First-principles data

mercury(II) sulfide (space group #160) | SOGGA | unit cell volume (hexagonal axes, Z = 9) 453.4 Å³
AuCu2NiSn2 (space group C2/m) | DFT (PBEsol) | unit cell volume 384.2 Å³ | number of formula units Z 4
TiAl$_8$ intermetallic (space group #139) | PET-OMat-S (machine-learned potential) | unit cell volume (18 atoms) 294.4 Å³
Mo2Cr (space group I4/mmm) | DFT (PBEsol) | unit cell volume (6 atoms) 84.42 Å³